DFT results

According to r2SCAN meta-GGA, potassium sulfate (K2SO4) (No. 62) has a high-frequency dielectric constant ε∞ of 2.28, an ionic permittivity of 3.94, a refractive index (RI) of 1.51, a birefringence magnitude of 0.006, a reflectivity below the band gap of 0.041 and an electronic polarizability volume of 7.67 Å³ per formula unit. When it is measured, the refractive index is 1.4947 (arcanite, at 589 nm) and the size of the birefringence is 0.004.
According to r²SCAN+D3(BJ), sulfur (S) (No. 14) (under an applied pressure of 4 GPa) has a calculated bandgap of 2.19 eV. Experiment gives S (Fddd) at ambient pressure a band gap of 2.6 eV (300 K).
At the SOGGA11 level, Ti5Pb (No. 65) shows a density of electronic states g(E) within roughly 0.2 eV on either side of the Fermi level of 1.325 states/eV per atom.
According to r2SCAN meta-GGA, Mo5ReAsTe7 (No. 1) has an atomic volume of 25.9 Å^3/atom.